Simulation summary

| Formula | Method | Surface formation energy [J/m^2] | Clearing chemical potential [eV] | Surface stress (mean) [N/m] | Distance to the nearest phase boundary [eV] |
|---|---|---|---|---|---|
| Ge impurity in the Si(001) surface at Br chemical potential Δμ = −0.7 eV | VASP (PBE) | 1.02 | -0.938 | -0.115 | 0.20 |